{"formula": "SnSb2Te4", "sg": "R-3m", "xc": "vdW-DF3-opt2", "total magnetic moment [μB per formula unit]": 0.00}
{"formula": "HfZr3N4", "sg": "P-3m1", "xc": "revTPSS", "total magnetic moment [μB per formula unit]": 0.00}
{"formula": "PmP2O6Br", "sg": "P21", "xc": "r2SCAN+rVV10", "remark": "4f moments left out", "total magnetic moment [μB per formula unit]": 0.00}
{"formula": "Y6Rh2Ag", "sg": "Immm", "xc": "r2SCAN meta-GGA", "total magnetic moment [μB per formula unit]": 0.69}
{"formula": "Hf2MnPd", "sg": "P4/mmm", "xc": "r2SCAN meta-GGA", "total magnetic moment [μB per formula unit]": 0.00}
{"formula": "nickel diphosphide (NiP2)", "sg": "Pnnm", "xc": "r2SCAN meta-GGA", "total magnetic moment [μB per formula unit]": 0.00}
{"formula": "MoTlOF2", "sg": "P4/mmm", "xc": "r2SCAN meta-GGA", "remark": "doubtful; another spin order may be lower", "total magnetic moment [μB per formula unit]": 1.04}
{"formula": "Ba2Sm2MnFe2ScO11", "sg": "P21", "xc": "r2SCAN meta-GGA", "remark": "4f moments left out", "total magnetic moment [μB per formula unit]": 0.00}